Calculated properties

Y2AsPO8 (space group I-4m2)
functional: MACE-MPA-0+D3(BJ) (machine-learned potential)
unit cell volume: 307.6 Å³
number of formula units Z: 2

silver
functional: DFT (PBEsol)
unit cell volume: 66.58 Å³
number of atoms in the cell: 4

SmRuAsO (space group P4/nmm)
functional: DFT (r2SCAN)
unit cell volume (8 atoms): 136.1 Å³
volume per atom: 17.01 Å³

tetragonal MgCuP (space group P4/nmm, no. 129)
functional: TM
unit cell volume: 87.63 Å³
number of atoms in the cell: 6

cubic CuFe$_2$Si (space group Fm$\bar{3}$m, no. 225)
functional: DFT (r2SCAN)
remark: doubtful
unit cell volume (Z = 4): 183.4 Å³
volume per atom: 11.46 Å³

orthorhombic TlInCdGeSe$_4$ (space group I222, no. 23)
functional: rMS-RPBEl
unit cell volume (16 atoms): 463.1 Å³
volume per atom: 28.94 Å³

cubic Rh$_2$Sb (space group Fm$\bar{3}$m, no. 225)
functional: r2SCAN+rVV10
unit cell volume (12 atoms): 213.8 Å³

trigonal TaPF (space group P3m1, no. 156)
functional: PBE+D3(BJ)
unit cell volume: 48.87 Å³
number of formula units Z: 1

tetragonal LiZnTaO$_4$ (space group P4$_3$22, no. 95)
functional: r2SCANh
unit cell volume: 307.4 Å³
number of atoms in the cell: 28

hexagonal KCoO$_2$ (space group P6$_3$/mmc, no. 194)
functional: DFT (r2SCAN)
unit cell volume (8 atoms): 87.68 Å³
volume per atom: 10.96 Å³

trigonal Rh$_3$P$_3$I$_5$Cl (space group P31m, no. 157)
functional: DFT (LDA)
unit cell volume (12 atoms): 285.0 Å³

B3N2Sb (space group I-4m2)
functional: DFT (PBEsol)
unit cell volume (12 atoms): 117.0 Å³